Computed values

Within HSE06 + SOC, the Zn₀.₈₁₂₅Mg₀.₁₈₇₅Se–ZnSe heterointerface, strained to GaAs (001) is found to have a conduction band offset ΔE_c (positive if lower in Zn₀.₈₁₂₅Mg₀.₁₈₇₅Se) of -0.034 eV, a valence band offset ΔE_v (positive if lower in ZnSe) of -0.137 eV, a theoretical band gap E_g of Zn₀.₈₁₂₅Mg₀.₁₈₇₅Se of 2.490 eV and a theoretical band gap E_g of ZnSe of 2.318 eV.